Computed values

Boltzmann equation in r2SCAN, with O's mass set to 1 run on orthorhombic Ag₄Bi₂O₅ (space group No. 52), temperature: 300, mass of: O, mass: 1.0 finished: orientation-averaged phonon thermal conductivity at room temperature from the Boltzmann transport equation using r²SCAN and a modified mass for one element = 0.95 W m-1 K-1, phonon thermal conductivity κph in the highest-κ direction at room temperature, from the Boltzmann equation with r2SCAN and a modified mass for one element = 1.19 W m-1 K-1, lattice thermal conductivity along the least conductive direction at room temperature (BTE, r2SCAN, one element's atomic mass modified) = 0.82 W m-1 K-1, ratio of maximum to minimum directional lattice thermal conductivity at room temperature from the Boltzmann transport equation with r2SCAN and an altered atomic mass for one element = 1.45, r2SCAN BTE isotope-pure κph at room temperature, averaged over directions, with one element assigned a different mass = 0.96 W m-1 K-1, mean relative phonon linewidth at room temperature (BTE, r2SCAN, one element's mass changed) = 5.57 %